triclinic FeCoPt<sub>6</sub>Cu<sub>8</sub> (space group P-1) by WC (remark: another spin order may be lower) => total magnetic moment 5.02 μB/formula unit
rhombohedral MgIn<sub>2</sub>Se<sub>4</sub> (space group R-3m) by r²SCAN+rVV10 => total magnetic moment 0.00 μB/formula unit
tetragonal NiSc<sub>2</sub>O<sub>4</sub> (space group I4/mmm) by DFT (r2SCAN) (remark: another spin order may be lower) => total magnetic moment 1.87 μB/formula unit
La2Y5Hf6N15 (space group Cm) by DFT (r2SCAN) => total magnetic moment 0.00 μB/formula unit
rhombohedral Na<sub>2</sub>Zn<sub>3</sub>Al (space group R-3m) by DFT (r2SCAN) => total magnetic moment 0.00 μB/formula unit
tetragonal ThBi<sub>2</sub> (space group P4/nmm) by r²SCAN+rVV10 => total magnetic moment 0.00 μB/formula unit
Ba6AuIn2N (space group P21/c) by DFT (r2SCAN) => total magnetic moment 2.0 μB/formula unit
NaCeO2 (space group I41/amd) by DFT (PBE) (remark: other calculations of this phase find no net moment) => total magnetic moment 0.99 μB/formula unit